Simulation summary

We ran DFT-r2SCAN on AlIrTh (P-62m) and found that its absorption of a small sphere in water (400 to 700 nm) is 13 μm²/μm³ and its absorption of a small sphere in water (700 to 1350 nm) is 5.4 μm²/μm³.
We ran DFT-r2SCAN on Sn₃Pt₄ZrSr₂ (P-4m2) and found that its absorption of a small sphere in water (400 to 700 nm) is 19 μm²/μm³ and its absorption of a small sphere in water (700 to 1350 nm) is 8.0 μm²/μm³.
When Pt₇Co (Fm-3m) is calculated with DFT-r2SCAN, the absorption of a small sphere in water (400 to 700 nm) is 12 μm²/μm³ and the absorption of a small sphere in water (700 to 1350 nm) is 2.4 μm²/μm³.
When Heusler InPd₂Gd is calculated with DFT-r2SCAN, the absorption of a small sphere in water (400 to 700 nm) is 30 μm²/μm³ and the absorption of a small sphere in water (700 to 1350 nm) is 3.9 μm²/μm³.
When PdPtBi6 (R-3) is calculated with r2SCAN+rVV10, the absorption of a small sphere in water (400 to 700 nm) is 12 μm²/μm³ and the absorption of a small sphere in water (700 to 1350 nm) is 2.4 μm²/μm³.
We ran DFT-r2SCAN on Sc6RhZn2 (Immm) and found that its absorption of a small sphere in water (400 to 700 nm) is 21 μm²/μm³ and its absorption of a small sphere in water (700 to 1350 nm) is 4.8 μm²/μm³.
We ran r2SCAN+rVV10 on Sr2MgAg3Sb4 (P-4m2) and found that its absorption of a small sphere in water (400 to 700 nm) is 10 μm²/μm³ and its absorption of a small sphere in water (700 to 1350 nm) is 11 μm²/μm³.
When NiSrSi (P2₁3) is calculated with DFT-r2SCAN, the absorption of a small sphere in water (400 to 700 nm) is 22 μm²/μm³ and the absorption of a small sphere in water (700 to 1350 nm) is 5.6 μm²/μm³.
We ran DFT-r2SCAN on MoTi₃N₄ (Pm-3m) and found that its absorption of a small sphere in water (400 to 700 nm) is 39 μm²/μm³ and its absorption of a small sphere in water (700 to 1350 nm) is 1.9 μm²/μm³.
We ran r2SCAN+rVV10 on C₂₀H₂₈AuS₆ (P-1) and found that its absorption of a small sphere in water (400 to 700 nm) is 0.71 μm²/μm³ and its absorption of a small sphere in water (700 to 1350 nm) is 3.3 μm²/μm³.
We ran DFT-r2SCAN on Ir₂Rh₃ (P2₁/m) and found that its absorption of a small sphere in water (400 to 700 nm) is 6.3 μm²/μm³ and its absorption of a small sphere in water (700 to 1350 nm) is 1.6 μm²/μm³.
We ran DFT-r2SCAN on Al₂Mo (Cmcm) and found that its absorption of a small sphere in water (400 to 700 nm) is 8.1 μm²/μm³ and its absorption of a small sphere in water (700 to 1350 nm) is 3.8 μm²/μm³.